First-principles data

Formula & Space group & Functional & Result \\
\hline
La5Sn3 & P63/mcm & r2SCAN meta-GGA & lanthanum 5d density of states at the Fermi energy per eV per lanthanum atom 0.73; lanthanum 4f density of states at the Fermi energy per eV per lanthanum atom 0.055; tin 5s density of states at the Fermi energy per eV per tin atom 0.005; tin 5p density of states at the Fermi energy per eV per tin atom 0.10 \\
MoPt & Amm2 & r2SCAN meta-GGA & molybdenum 4d density of states at the Fermi energy per eV per molybdenum atom 0.87; platinum 5d density of states at the Fermi energy per eV per platinum atom 0.38 \\
Y₂ZrAu₆ & C2/m & r2SCAN meta-GGA & yttrium 4d density of states at the Fermi energy per eV per yttrium atom 0.54; zirconium 4d density of states at the Fermi energy per eV per zirconium atom 0.87; gold 5d density of states at the Fermi energy per eV per gold atom 0.050 \\
Rh₃Pt & C2/m & r2SCAN meta-GGA & rhodium 4d density of states at the Fermi energy per eV per rhodium atom 1.44; platinum 5d density of states at the Fermi energy per eV per platinum atom 1.04 \\
Ta₆WFe₅ & Cmmm & r2SCAN meta-GGA & tantalum 5d density of states at the Fermi energy per eV per tantalum atom 0.53; tungsten 5d density of states at the Fermi energy per eV per tungsten atom 0.43; iron 3d density of states at the Fermi energy per eV per iron atom 0.65 \\
Sc4Ag & C2/m & r2SCAN meta-GGA & scandium 3d density of states at the Fermi energy per eV per scandium atom 1.05; silver 4d density of states at the Fermi energy per eV per silver atom 0.094 \\
YTi₂CoIr & I4mm & r2SCAN meta-GGA & yttrium 4d density of states at the Fermi energy per eV per yttrium atom 0.70; titanium 3d density of states at the Fermi energy per eV per titanium atom 0.80; cobalt 3d density of states at the Fermi energy per eV per cobalt atom 0.27; iridium 5d density of states at the Fermi energy per eV per iridium atom 0.18 \\
MgAu₂Al & P4/mmm & r2SCAN meta-GGA & gold 5d density of states at the Fermi energy per eV per gold atom 0.056; aluminum 3p density of states at the Fermi energy per eV per aluminum atom 0.24 \\
La₃Zn₃Al₂ & Cmcm & r2SCAN meta-GGA & lanthanum 5d density of states at the Fermi energy per eV per lanthanum atom 0.95; lanthanum 4f density of states at the Fermi energy per eV per lanthanum atom 0.099; zinc 3d density of states at the Fermi energy per eV per zinc atom 0.012; aluminum 3p density of states at the Fermi energy per eV per aluminum atom 0.39 \\
CsCl-type RhZn & - & r2SCAN meta-GGA & rhodium 4d density of states at the Fermi energy per eV per rhodium atom 0.69; zinc 3d density of states at the Fermi energy per eV per zinc atom 0.023 \\
La2MnPt9 & P4/mmm & r2SCAN meta-GGA & lanthanum 5d density of states at the Fermi energy per eV per lanthanum atom 0.28; lanthanum 4f density of states at the Fermi energy per eV per lanthanum atom 0.023; manganese 3d density of states at the Fermi energy per eV per manganese atom 0.21; platinum 5d density of states at the Fermi energy per eV per platinum atom 0.74 \\
NiCo2PdTe6 & R3 & r2SCAN meta-GGA & nickel 3d density of states at the Fermi energy per eV per nickel atom 0.60; cobalt 3d density of states at the Fermi energy per eV per cobalt atom 0.52; palladium 4d density of states at the Fermi energy per eV per palladium atom 0.30; tellurium 5s density of states at the Fermi energy per eV per tellurium atom 0.033; tellurium 5p density of states at the Fermi energy per eV per tellurium atom 0.42 \\
La₂Ag₂Si₃ & Cmcm & r2SCAN meta-GGA & lanthanum 5d density of states at the Fermi energy per eV per lanthanum atom 0.33; lanthanum 4f density of states at the Fermi energy per eV per lanthanum atom 0.071; silver 4d density of states at the Fermi energy per eV per silver atom 0.038; silicon 3p density of states at the Fermi energy per eV per silicon atom 0.16 \\
Co₂Ni₅Pt₂ & C2/m & r2SCAN meta-GGA & cobalt 3d density of states at the Fermi energy per eV per cobalt atom 1.01; nickel 3d density of states at the Fermi energy per eV per nickel atom 0.99; platinum 5d density of states at the Fermi energy per eV per platinum atom 0.40 \\
Eu₃Ga₂As₄ & C2/c & r2SCAN+rVV10 & europium 5d density of states at the Fermi energy per eV per europium atom 0.078; europium 4f density of states at the Fermi energy per eV per europium atom 0.067; gallium 4s density of states at the Fermi energy per eV per gallium atom 0.024; gallium 4p density of states at the Fermi energy per eV per gallium atom 0.012; arsenic 4s density of states at the Fermi energy per eV per arsenic atom 0.002; arsenic 4p density of states at the Fermi energy per eV per arsenic atom 0.020 \\
TaVRh₂ & P4/mmm & r2SCAN meta-GGA & tantalum 5d density of states at the Fermi energy per eV per tantalum atom 0.53; vanadium 3d density of states at the Fermi energy per eV per vanadium atom 0.83; rhodium 4d density of states at the Fermi energy per eV per rhodium atom 0.25 \\
YSc5S6 & C2/m & r2SCAN meta-GGA & yttrium 4d density of states at the Fermi energy per eV per yttrium atom 0.62; scandium 3d density of states at the Fermi energy per eV per scandium atom 0.89; sulfur 3p density of states at the Fermi energy per eV per sulfur atom 0.067 \\
Y2RhB10 & Pbam & r2SCAN meta-GGA & yttrium 4d density of states at the Fermi energy per eV per yttrium atom 0.35; rhodium 4d density of states at the Fermi energy per eV per rhodium atom 0.35; boron 2p density of states at the Fermi energy per eV per boron atom 0.087 \\
CsYbAlSe₃ & Cmcm & r2SCAN+rVV10 & ytterbium 5d density of states at the Fermi energy per eV per ytterbium atom 0.007; ytterbium 4f density of states at the Fermi energy per eV per ytterbium atom 1.54; aluminum 3p density of states at the Fermi energy per eV per aluminum atom 0.004; selenium 4p density of states at the Fermi energy per eV per selenium atom 0.007 \\
Nb₁₂RuIn₃ & Pmmm & r2SCAN meta-GGA & niobium 4d density of states at the Fermi energy per eV per niobium atom 0.95; ruthenium 4d density of states at the Fermi energy per eV per ruthenium atom 0.28; indium 5s density of states at the Fermi energy per eV per indium atom 0.028; indium 5p density of states at the Fermi energy per eV per indium atom 0.22 \\
Nb2RhIr9 & P4/mmm & r2SCAN meta-GGA & niobium 4d density of states at the Fermi energy per eV per niobium atom 0.39; rhodium 4d density of states at the Fermi energy per eV per rhodium atom 1.72; iridium 5d density of states at the Fermi energy per eV per iridium atom 0.63 \\
Ba₂AuGe & Cmcm & r2SCAN meta-GGA & barium 5d density of states at the Fermi energy per eV per barium atom 0.61; gold 5d density of states at the Fermi energy per eV per gold atom 0.020; germanium 4s density of states at the Fermi energy per eV per germanium atom 0.027; germanium 4p density of states at the Fermi energy per eV per germanium atom 0.31 \\
Zr2RuPd & P4/mmm & r2SCAN meta-GGA & zirconium 4d density of states at the Fermi energy per eV per zirconium atom 0.95; ruthenium 4d density of states at the Fermi energy per eV per ruthenium atom 0.47; palladium 4d density of states at the Fermi energy per eV per palladium atom 0.34 \\
MnNi2Pd & P4/mmm & r2SCAN meta-GGA & manganese 3d density of states at the Fermi energy per eV per manganese atom 0.20; nickel 3d density of states at the Fermi energy per eV per nickel atom 0.55; palladium 4d density of states at the Fermi energy per eV per palladium atom 0.19 \\
Mg₂Au₅Zn & Pbam & r2SCAN meta-GGA & gold 5d density of states at the Fermi energy per eV per gold atom 0.063; zinc 3d density of states at the Fermi energy per eV per zinc atom 0.006 \\
MgAu₆Zn₆ & P6/mmm & r2SCAN meta-GGA & gold 5d density of states at the Fermi energy per eV per gold atom 0.055; zinc 3d density of states at the Fermi energy per eV per zinc atom 0.007 \\
ZrCoRhGa & F4̄3m & r2SCAN meta-GGA & zirconium 4d density of states at the Fermi energy per eV per zirconium atom 0.32; cobalt 3d density of states at the Fermi energy per eV per cobalt atom 0.24; rhodium 4d density of states at the Fermi energy per eV per rhodium atom 0.29; gallium 4s density of states at the Fermi energy per eV per gallium atom 0.017; gallium 4p density of states at the Fermi energy per eV per gallium atom 0.22 \\
Y₂ScIr₂ & P4/mbm & r2SCAN meta-GGA & yttrium 4d density of states at the Fermi energy per eV per yttrium atom 0.49; scandium 3d density of states at the Fermi energy per eV per scandium atom 0.53; iridium 5d density of states at the Fermi energy per eV per iridium atom 0.32 \\
CeTcMnSi₂ & I4̄m2 & r2SCAN meta-GGA & cerium 5d density of states at the Fermi energy per eV per cerium atom 0.36; cerium 4f density of states at the Fermi energy per eV per cerium atom 0.97; technetium 4d density of states at the Fermi energy per eV per technetium atom 0.87; manganese 3d density of states at the Fermi energy per eV per manganese atom 0.30; silicon 3p density of states at the Fermi energy per eV per silicon atom 0.10 \\
1T-vanadium disulfide & P3̄m1 & r2SCAN+rVV10 & vanadium 3d density of states at the Fermi energy per eV per vanadium atom 0.38; sulfur 3p density of states at the Fermi energy per eV per sulfur atom 0.030 \\
FeCo2Pt6 & C2/m & r2SCAN meta-GGA & iron 3d density of states at the Fermi energy per eV per iron atom 0.50; cobalt 3d density of states at the Fermi energy per eV per cobalt atom 0.88; platinum 5d density of states at the Fermi energy per eV per platinum atom 0.50 \\
Y₂Mo₂Ge₂C & C2/m & r2SCAN meta-GGA & yttrium 4d density of states at the Fermi energy per eV per yttrium atom 0.21; molybdenum 4d density of states at the Fermi energy per eV per molybdenum atom 0.51; germanium 4s density of states at the Fermi energy per eV per germanium atom 0.009; germanium 4p density of states at the Fermi energy per eV per germanium atom 0.074; carbon 2p density of states at the Fermi energy per eV per carbon atom 0.054 \\